Crystal; Space group; Case; Theory; Remark; Result
CaPd2PSb; I4mm, no. 107; -; PBEsol; -; "minimum optical phonon frequency ω_min at the Γ point (imaginary modes negative) 38.77 cm-1; phonon-limited basal-plane resistivity at 300 K 37.08 μΩ·cm; c-axis ρe-ph at 300 K 18.16 μΩ·cm; electron-phonon coupling constant λ 0.529; electronic mean free path at T = 300 K 5.793 nm"
ZrTi3Si4; Cm; +2% uniaxial strain along [100]; MACE-MPA-0 (machine-learned potential); -; minimum optical phonon frequency ω_min at the Γ point (imaginary modes negative) 128.5 cm-1
Y2In; P6_3/mmc, no. 194; -; HSE06; -; minimum optical phonon frequency ω_min at the Γ point (imaginary modes negative) 66.54 cm-1
La3CoSn; Pm-3m, no. 221; -1.6% isotropic strain within the (111) plane; PBEsol; -; minimum optical phonon frequency ω_min at the Γ point (imaginary modes negative) 60.29 cm-1
tin(II) chloride; C2/m, no. 12; -; vdW-DF-cx; -; minimum optical phonon frequency ω_min at the Γ point (imaginary modes negative) 35.09 cm-1
Sc2InN3; I4/mmm, no. 139; under 20 GPa; PBEsol; -; "minimum optical phonon frequency ω_min at the Γ point (imaginary modes negative) 140.1 cm-1; isotropic average of the lattice thermal conductivity tensor at 300 K 32.67 W/(m K); basal-plane (⊥ c) lattice thermal conductivity at T = 300 K 37.57 W/(m K); lattice thermal conductivity (κxx + κyy + κzz)/3 at 300 K with one isotope per element 32.72 W/(m K)"
LaAgSi; I4_1md, no. 109; -2.4% isotropic strain within the (001) plane; r²SCAN; -; minimum optical phonon frequency ω_min at the Γ point (imaginary modes negative) 74.71 cm-1
CaLaS2F; P4/nmm, no. 129; -; PBEsol; -; minimum optical phonon frequency ω_min at the Γ point (imaginary modes negative) -35.88 cm-1
CaMg2Cd2; I4/mmm, no. 139; at the lattice parameters of CaMg2Zn2; r²SCAN; -; minimum optical phonon frequency ω_min at the Γ point (imaginary modes negative) 78.42 cm-1
Sn3Pt2S8Se2; P3m1, no. 156; -1.5% strain along [11-20], no Poisson relaxation; PET-OMat-S+D3(BJ) (machine-learned potential); -; minimum optical phonon frequency ω_min at the Γ point (imaginary modes negative) 18.22 cm-1
MoSiGe; P3_212, no. 153; under biaxial strain of +1.5% in the (0001) plane, other dimensions fixed; r²SCAN; -; minimum optical phonon frequency ω_min at the Γ point (imaginary modes negative) 149.2 cm-1
In2Al2N3P; Cm; -; r²SCAN; -; minimum optical phonon frequency ω_min at the Γ point (imaginary modes negative) 90.68 cm-1
Cs2Al2Sb2S; C2/m, no. 12; -; PBEsol; -; minimum optical phonon frequency ω_min at the Γ point (imaginary modes negative) 42.93 cm-1
ZrVO4; Pc, no. 7; -; PET-OMat-S (machine-learned potential); -; minimum optical phonon frequency ω_min at the Γ point (imaginary modes negative) 133.9 cm-1
Mg2CdHgTe4; P3m1, no. 156; -2% isotropic strain within the (0001) plane; SevenNet-l3i5+D3(BJ) (machine-learned potential); -; minimum optical phonon frequency ω_min at the Γ point (imaginary modes negative) 16.35 cm-1
Mo2TiS5Se; Cm, no. 8; at the lattice parameters of Hf2TiS5Se; rVV10; -; minimum optical phonon frequency ω_min at the Γ point (imaginary modes negative) -25.67 cm-1
Sn3TeSe5; P3m1, no. 156; -; rVV10; -; minimum optical phonon frequency ω_min at the Γ point (imaginary modes negative) 17.99 cm-1
Sc2NiZnSi2; Pmm2, no. 25; -; PET-OMat-S (machine-learned potential); -; minimum optical phonon frequency ω_min at the Γ point (imaginary modes negative) 112.6 cm-1
ErSc3In2N6; P3m1; -; PET-OMat-S (machine-learned potential); -; minimum optical phonon frequency ω_min at the Γ point (imaginary modes negative) 64.19 cm-1
LaSn2; P-3m1; on the lattice of SrSn2; r²SCAN; -; minimum optical phonon frequency ω_min at the Γ point (imaginary modes negative) 83.17 cm-1
Mg6Ga3Si2Ge; C2, no. 5; -1.6% isotropic strain within the (001) plane; PBEsol; -; minimum optical phonon frequency ω_min at the Γ point (imaginary modes negative) 76.00 cm-1
CaHgI2; R-3m, no. 166; -; r²SCAN; -; "minimum optical phonon frequency ω_min at the Γ point (imaginary modes negative) 16.77 cm-1; orientationally averaged electronic relative permittivity εr,∞ 3.592; mean long-wavelength refractive index 1.895; birefringence Δn (ne − no) -0.001"
CuAsN2; I-42d, no. 122; -; GAM; -; minimum optical phonon frequency ω_min at the Γ point (imaginary modes negative) 88.02 cm-1
barium sulphide; R3m, no. 160; -; r²SCAN; -; "minimum optical phonon frequency ω_min at the Γ point (imaginary modes negative) 66.27 cm-1; isotropic average of the lattice thermal conductivity tensor at 300 K 3.917 W/(m K); basal-plane (⊥ c) lattice thermal conductivity at T = 300 K 3.975 W/(m K); c-axis phonon thermal conductivity κph at T = 300 K 3.799 W/(m K); lattice thermal conductivity (κxx + κyy + κzz)/3 at 300 K with one isotope per element 3.932 W/(m K)"
ordered Na0.8Li0.2I; Immm, no. 71; -; PBEsol; doubtful: two programs disagree under PBEsol; minimum optical phonon frequency ω_min at the Γ point (imaginary modes negative) -55.72 cm-1
HfTiNbIn; P4mm, no. 99; -; PBEsol; -; minimum optical phonon frequency ω_min at the Γ point (imaginary modes negative) 116.8 cm-1
Zn3Te2Se; Immm, no. 71; -; r²SCAN; -; minimum optical phonon frequency ω_min at the Γ point (imaginary modes negative) -72.97 cm-1
Si3GeSn2; P3m1, no. 156; -; LDA; -; minimum optical phonon frequency ω_min at the Γ point (imaginary modes negative) 53.73 cm-1
Bi2STeBr2; P3m1, no. 156; at the lattice parameters of Bi2STeCl2; HSE06+D3; -; minimum optical phonon frequency ω_min at the Γ point (imaginary modes negative) 20.56 cm-1
Cu3AlS4; I-42m, no. 121; -; PBEsol; -; "minimum optical phonon frequency ω_min at the Γ point (imaginary modes negative) 93.09 cm-1; phonon-limited basal-plane resistivity at 300 K 34.28 μΩ·cm; c-axis ρe-ph at 300 K 34.67 μΩ·cm; electron-phonon coupling constant λ 0.412; electronic mean free path at T = 300 K 5.276 nm"
ScAu4; I4/m, no. 87; +2.4% [110] uniaxial strain; PET-OMat-S (machine-learned potential); -; minimum optical phonon frequency ω_min at the Γ point (imaginary modes negative) 65.27 cm-1
BeCdGe2Sb4; I-4, no. 82; -; SevenNet-0 (machine-learned potential); -; minimum optical phonon frequency ω_min at the Γ point (imaginary modes negative) 38.45 cm-1